First-principles data

formula, symmetry, system, theory, remark, result
Pt4 S4 Se1 Te3, #8, "phosphorus at the sulfur position (PS) (site 1 of 3), 1 in 12", PBEsol, -, substitutional energy 0.08 eV
Sr2NiCu3, Fmmm, -, r2SCAN, -, Im ε_inter at ħω = 0.5 eV 29; Im ε_inter at ħω = 0.75 eV 20; Im ε_inter at ħω = 1 eV 18; Im ε_inter at ħω = 1.25 eV 16; Im ε_inter at ħω = 1.5 eV 17; Im ε_inter at ħω = 2 eV 13
antifluorite-structured Li2O(111)/Sr(111) interface, -, -, r²SCAN+rVV10, this method failed a lab check: a work of adhesion's change between two substrates, interfacial work of separation 0.260 J m-2; interfacial work of adhesion (bounded above by 2γ of the metal) 0.256 J m-2; wetting angle θ 114 °
CaMg2N2(10-11) on top of SrCN2(11-20), -, -, r²SCAN+rVV10, -, interfacial work of separation 0.87 J m-2; shortest nearest-neighbour distance across the interface 2.17 angstrom; interface dipole potential step ΔV 0.51 eV
Ag2CdSiTe4, I-42m, F on Te's site, HSE06, -, transition level ε(+/0) measured from the VBM 1.10 eV; transition level ε(+/0) measured down from the CBM 0.01 eV
aluminum molybdenum oxide (Al2MoO6), #136, hole carriers, HSE06 + SOC, -, maximum PF/τ at 300 K 5.5 ×10¹⁰ W/(m K² s); maximum PF/τ at 600 K 15 ×10¹⁰ W/(m K² s); maximum PF/τ at 900 K 25 ×10¹⁰ W/(m K² s)
platinum indium silicide (Pt7InSi2), #139, -, r2SCAN, -, electron occupation of the 3p subshell per silicon atom 2.8; barycentre of the filled part of the Si 3p band referenced to the Fermi energy -5.47 eV
Ag1 Mg1 O8 S2, #12, -, r2SCAN, -, Curie–Weiss temperature -78 K
barium zinc silicide (Ba4Zn2Si21), #40, -, r2SCAN, -, Bader partial charge averaged over Ba sites 1.31 e; Bader partial charge averaged over Zn sites 0.03 e; Bader partial charge averaged over Si sites -0.25 e
YRh4CuSn2, R-3m, -, r2SCAN, -, electric field gradient V_zz at Sn 6.95 ×10²¹ V/m²; η of the EFG at Sn 0.00
Al1 Sb1 Te3, #11, -, r²SCAN+rVV10, elastically unstable, C46 -0.8 GPa
magnesium zinc ruthenium oxide (Mg2ZnRuO6), #146, -, HSE06, -, theoretical lowest direct bandgap 0.75 eV
strontium magnesium ruthenium oxide (Sr3MgRu2O9), #164, -, r2SCAN, -, electric field gradient V_zz at Mg 0.00 ×10²¹ V/m²; electric field gradient V_zz at Ru -0.54 ×10²¹ V/m²; η of the EFG at Ru 0.00; absolute value of the nuclear quadrupole coupling constant of ruthenium 5.95 MHz; maximum ruthenium nuclear quadrupole resonance (NQR) frequency 1.79 MHz
S2 Sb2 Te1, #160, -, G0W0 with spin-orbit coupling, -, theoretical energy gap 0.52 eV
silver gallium iodide (AgGaI4), #82, -, r²SCAN+rVV10, -, incompressibility 12 GPa
RbF·H2O, Pnma, -, r2SCAN, -, root-mean-square displacement of Rb along one axis at 298 K 0.162 angstrom; root-mean-square displacement of O along one axis at 298 K 0.209 angstrom; root-mean-square displacement of H along one axis at 298 K 0.198 angstrom; root-mean-square displacement of F along one axis at 298 K 0.173 angstrom
Sc2AuZn, Fm-3m, -, r2SCAN, -, net magnetization 0.00 μB per atom
GeTeSeS glass (atomic ratio Ge:Te:Se:S = 37:30:14:19), -, -, r²SCAN with HSE06's shift, "a learned potential made the glass; this method failed a lab check: Tauc gap, between like materials", theoretical optical band gap E_g from the Tauc plot 0.920 eV
Sc-Fe-Ir compound Sc4FeIr, #15, -, r2SCAN, -, electric field gradient V_zz at Fe -3.74 ×10²¹ V/m²; η of the EFG at Fe 0.08
Al1 P1 S1 Zn1, #26, -, r2SCAN, -, formation energy -0.86 eV atom⁻¹
Sr-Zn-Ga-Al compound SrZn2GaAl, #107, -, r2SCAN, -, volume 20.5 Å³ per atom
Fe1 Li6 O24 P6 V3, #1, -, r²SCAN+U, -, volume magnetization μ_0M 0.026 T
Ba5 H1 P3, #193, -, HSE06, -, theoretical lowest direct bandgap 1.26 eV; theoretical band gap including spin-orbit coupling 1.27 eV
NbFeGe, Pnma, "double counting: fixed, bands: pbesol, kelvin: 600", "PBEsol+DMFT at 600 K with a fixed double counting, paramagnetic", -, DMFT gap in the paramagnetic phase 0.0 eV; ratio of the DMFT effective mass to the band mass 3.30; Sommerfeld coefficient γ per formula unit from DMFT 44.7 mJ/(mol K²); largest dynamically screened local magnetic moment along a single axis in the paramagnetic phase (DMFT) 1.40 μB; max. local √⟨m_z²⟩ (DMFT) 2.13 μB
manganese cobalt gallium arsenide (Mn4Co8Ga3As), #166, -, r2SCAN, -, C11 362 GPa; C12 130 GPa; C13 99.5 GPa; C33 397 GPa; C44 88.7 GPa; C14 38.9 GPa
lithium indium bromide (LiIn2Br3), #62, -, r²SCAN+rVV10, -, volume 30.2 Å³ per atom
As2 Ba1 Ga2 O7, #155, hole carriers, HSE06 + SOC, -, "Seebeck coefficient (1e+18 cm⁻³ doping, 900 K) 840 uV/K; Seebeck coefficient (1e+19 cm⁻³ doping, 900 K) 642 uV/K; Seebeck coefficient (1e+20 cm⁻³ doping, 900 K) 443 uV/K; Seebeck coefficient (1e+21 cm⁻³ doping, 900 K) 247 uV/K"
Ti3Te2, I4/mmm, -, optPBE-vdW, -, lowest zone-center optical phonon frequency (negative if imaginary) 57.77 1/cm
Mg-Zn-Pb-Bi compound MgZnPb2Bi4, #123, 2 + 2 superlattice, PBEsol, -, volume 27.5 Å³ per atom
magnesium rhodium germanide (MgRh6Ge4), #187, -, r2SCAN, -, "free-carrier plasma energy without interband screening 3.22 eV; minimum principal-axis bare plasma energy ħω_p,min 3.02 eV; lowest plasmon excitation energy 20.24 eV; solar absorptivity of the opaque material 46 %; visible light transmission (VLT) through a 10 nm film 25 %; spectral width of the indefinite-permittivity range 0.00 eV"
V-Rh-Sn compound VRhSn, #216, -, r2SCAN, -, "lowest zone-center optical phonon frequency (negative if imaginary) 198.8 1/cm; lattice thermal conductivity at 300 K, averaged over x, y and z 13.62 W/(m·K); direction-averaged lattice contribution to the thermal conductivity at 300 K with every element isotopically pure 14.05 W/(m·K)"
Ca2In3Si2, C2/m, -, r2SCAN, -, PDOS(E_F) of calcium 3d orbitals per eV per atom of Ca 0.31; PDOS(E_F) of indium 5s orbitals per eV per atom of In 0.10; PDOS(E_F) of indium 5p orbitals per eV per atom of In 0.24; PDOS(E_F) of silicon 3p orbitals per eV per atom of Si 0.25